First-principles data

r2SCAN+rVV10 run on hexagonal AsN (P63mc) finished: net moment = 0.00 μB/atom
r²SCAN run on hexagonal Ga3Ni2Ti3 (P-62m) finished: bulk modulus = 145 GPa
r²SCAN run on triclinic Rb2Al2O9P2 (P-1) finished: hole mass (at 8° from [1−10]) = 6.8 m_e, hole mass (at 23° from [11−1]) = 8.8 m_e, hole mass (at 19° from the normal to the ab plane) = 23 m_e
r2SCAN with HSE06 band edges run on CoP3 (Im-3), O on P's site, in the growth that favours it most finished: formation energy with Fermi level at valence band top (charge 0) = 2.09 eV, formation energy with Fermi level at valence band top (charge -1) = 2.10 eV